Computed values

formula  space group  system  theory  remark  result  expt.
alpha-HgI2  P42/nmc  -  r²SCAN+rVV10  -  modulus of rigidity (G) 5 GPa; Young's modulus E 14 GPa  shear modulus = 5.85 GPa (tetragonal, 293 K, Hill average of single-crystal elastic constants, ultrasonic pulse)
non-crystalline Al₄₀O₆₀  -  Bᵢ, averaged over sites  DFT-r2SCAN  the same calculation in HSE06 failed its lab check; a learned potential made the glass  charge-state transition level (3+/2+) referenced to the VBM 3.31 eV; charge-state transition level (2+/1+) referenced to the VBM 1.85 eV; charge-state transition level (3+/1+) referenced to the VBM 2.58 eV  -
triclinic Pd₄Cu₅Sb  P1̄, triclinic  -  DFT-r2SCAN  -  average volume per atom 13.9 A^3/atom  -
FrYMnSe3  Cmcm  -  DFT-r2SCAN  -  mean local plus induced spin moment per Mn atom 4.9 μ_B  -
orthorhombic Ca₅Al₂Sb₆  Pbam, orthorhombic  hole trapped by its own lattice distortion  r²SCAN+rVV10  no self-trapped carrier was found  polaron self-trapping energy 0.00 eV  -
orthorhombic Ca₆IrZn  Amm2, orthorhombic  -  DFT-r2SCAN  -  V_zz(Zn) 1.73 ×10²¹ V/m²; asymmetry parameter η of the Zn EFG tensor 0.51; Zn NQCC (absolute value) 5.10 MHz; highest pure quadrupole resonance frequency of zinc 1.46 MHz  -
R-3m GeSb2Te4(0001) on I41/a BaWO4(101)  -  -  r²SCAN+rVV10 with HSE06 band edges  -  ΔE_v (GeSb₂Te₄ relative to BaWO₄) 2.45 eV; ΔE_c (GeSb₂Te₄ relative to BaWO₄) -3.54 eV  -
hexagonal MgZnIn  P6₃/mmc, hexagonal  -  DFT-r2SCAN  -  Drude plasma frequency 7.20 eV; root-mean-square Fermi velocity 11.1 ×10⁵ m/s; λ × ρ_0 11.1 ×10⁻¹⁶ Ω m²; ħω_p,min 5.65 eV; maximum plasma energy ħω_p 7.86 eV; ρλ along the most favorable axis 9.75 ×10⁻¹⁶ Ω m²  -
wolframite-type scandium niobate  P2/c, monoclinic  Ti_Nb  r²SCAN with HSE06 band edges  further charges may be stable  charge-state transition level (3+/1+) referenced to the VBM 0.80 eV; charge-state transition level (3+/1+) under the CBM 4.33 eV  -
monoclinic La₂MgScNi₄Ga₄  C2/m, monoclinic  -  PET-OMat-S (machine-learned potential)  -  formation enthalpy -0.54 eV atom⁻¹  -
epsilon-tantalum nitride  P6̄2m, hexagonal  (0001)-plane biaxial strain: +1.6%, cell clamped out of plane  PET-OMat-S (machine-learned potential)  -  frequency of the lowest Γ-point optical mode (negative values denote imaginary frequencies) 150.1 cm-1  -
tetragonal Ag₂BeSiS₄  I4̄, tetragonal  Al_Be  r²SCAN with HSE06 band edges  -  zero-phonon line (ZPL) for hole capture at q = -1 2.91 eV; reorganization energy for hole capture by the q = -1 defect 0.53 eV; mean energy of the phonons coupled to hole capture by a centre of charge -1 30 meV; lower bound on the HR factor for hole capture at charge -1 18.0; classical NMP hole-capture barrier (initial charge state -1) 2.64 eV; emission peak energy for radiative hole capture in charge state -1 2.38 eV  -
tetragonal YNi₂Ga₂  P4/nmm, tetragonal  -  r²SCAN+rVV10  -  bulk modulus B_0 125 GPa  -
V2O3F3  Cm  -  DFT-HSE06  -  largest absolute integrated magnetization in any V atomic sphere 0.72 μ_B  -
monoclinic Y₅CTe₅  C2/m, monoclinic  -  r²SCAN+rVV10  -  DOS-weighted average of E − E_F over occupied Te 5p states -3.42 eV  -
rhombohedral CaMg₇V₆O₁₄  R3̄, rhombohedral  -  r²SCAN+U  -  bulk modulus B_0 168 GPa  -
orthorhombic CaMg₂CdO₄  Cmmm, orthorhombic  -3% (001) biaxial strain  DFT-r2SCAN  -  average volume per atom 11.2 A^3/atom  -
La2BiRhO6  P21/c  -  DFT-r2SCAN  -  formation enthalpy -2.36 eV atom⁻¹  -
monoclinic Cs₃Nb₂AsSe₁₁  Cc, monoclinic  -  SCAN  -  formation enthalpy -0.88 eV atom⁻¹  -
monoclinic Ba₂In₂As₃  C2/m, monoclinic  -  r²SCAN+rVV10  -  5p-projected electron count per Ba site in the occupied bands 6.0; DOS-weighted average of E − E_F over occupied Ba 5p states -13.83 eV; 5s-projected electron count per In site in the occupied bands 1.2; DOS-weighted average of E − E_F over occupied In 5s states -5.67 eV; 5p-projected electron count per In site in the occupied bands 1.8; 4s-projected electron count per As site in the occupied bands 1.7  -
Ca5LaAu6  Cmmm  -  DFT-r2SCAN  -  Drude plasma frequency 4.76 eV; root-mean-square Fermi velocity 5.72 ×10⁵ m/s; λ × ρ_0 13.3 ×10⁻¹⁶ Ω m²; ħω_p,min 4.53 eV; maximum plasma energy ħω_p 4.96 eV; ρλ along the most favorable axis 12.1 ×10⁻¹⁶ Ω m²  -
tetragonal Ta₄AlP  P4/mcc, tetragonal  -  DFT-r2SCAN  -  absorption cross section per particle volume (C_abs/V) for a small sphere immersed in water, 400 to 700 nm 11 μm²/μm³; absorption cross section per particle volume (C_abs/V) for a small sphere immersed in water, 700 to 1350 nm 4.5 μm²/μm³  -
V3O7  C2/c  -  r²SCAN+U  -  B/G 1.66; longitudinal wave velocity 6.45 km/s; v_t 3.73 km/s; v_m 4.14 km/s; Debye characteristic temperature 534 K; theoretical minimum κ_L 1.5 W/m-K  -
MnNbS4  C2/m  -  r²SCAN+rVV10  -  magnetic moment per atom 0.63 μB per atom  -